* monoclinic hafnium dioxide (P2<sub>1</sub>/c), Sn–Li complex (Sn<sub>Hf</sub>–Li<sub>i</sub>): r2SCAN meta-GGA metastable E(+1/0) - E<sub>VBM</sub> 3.78 eV, metastable E(0/-1) - E<sub>VBM</sub> 3.34 eV